Simulation summary

When Ag4BrClF2 in Pmmn is calculated with r²SCAN, the mean atomic volume is 20.6 Å³/atom.
We ran r2SCAN+rVV10 shifted to the HSE06 gap on Na3ScCr2Te6 in C2/m and found that its calculated absorption onset relative to the band gap is 0.54 eV, its direct absorption onset at α = 10 μm⁻¹ is 1.48 eV, its α_direct at λ = 589 nm is 16 per μm and its ideal PCE at 0.5 μm absorber thickness (direct transitions only) is 18.5 %.
When La2MoO6 in P2_1/c is calculated with r²SCAN, the n(La 5d) per atom summed over filled states is 1.1, the La 5d-band center vs. VBM (occupied states) is -2.52 eV, the n(La 4f) per atom summed over filled states is 0.2, the La 4f-band center vs. VBM (occupied states) is -1.49 eV, the n(Mo 4d) per atom summed over filled states is 3.3 and the Mo 4d-band center vs. VBM (occupied states) is -4.03 eV.
We ran r²SCAN on Ba2Fe4CP3 in Amm2 and found that its shear modulus μ is 48.9 GPa, its elastic modulus is 118 GPa, its lateral contraction ratio ν is 0.21, its ρ is 5.61 g/cm^3, its incompressibility K is 67.8 GPa and its elastic anisotropy (universal index) is 0.33.
We ran r2SCAN+rVV10 shifted to the HSE06 gap on Cs2GeH4 in P21/m and found that its direct absorption onset at α = 1 μm⁻¹ is 3.16 eV, its calculated absorption onset relative to the band gap is 0.13 eV, its direct absorption onset at α = 10 μm⁻¹ is 4.14 eV, its α_direct at λ = 589 nm is 0.00 per μm and its ideal PCE at 0.5 μm absorber thickness (direct transitions only) is 2.8 %.
We ran r²SCAN on BaCa8Mg4 in I4/mmm and found that its shear modulus μ is 8.5 GPa, its elastic modulus is 22.4 GPa, its lateral contraction ratio ν is 0.32, its ρ is 1.86 g/cm^3, its incompressibility K is 20.2 GPa and its elastic anisotropy (universal index) is 1.4.
When Cs5AtCl4 in I4/m is calculated with r2SCAN+rVV10, the EFG tensor eigenvalue V_zz for At is -7.50 ×10²¹ V/m², the electric field gradient asymmetry η at the astatine nucleus is 0.00, the EFG tensor eigenvalue V_zz for Cl is -0.74 ×10²¹ V/m², the electric field gradient asymmetry η at the chlorine nucleus is 0.25, the magnitude of the Cl quadrupole coupling constant is 1.45 MHz and the Cl NQR frequency ν_NQR (highest line) is 0.735 MHz.
When Sr8Cu2Au in C2/m is calculated with r²SCAN, the Fermi-level DOS including spin-orbit effects is 0.75 per eV per atom.